DFT results

PtAu3Al8 [Pm-3m] by r²SCAN → theoretical density 7.76 g/cm^3, ΔE vs. competing phases 0 meV/atom, E_coh per atom 4.34 eV atom⁻¹, density of states at the Fermi level 0.31 per eV per atom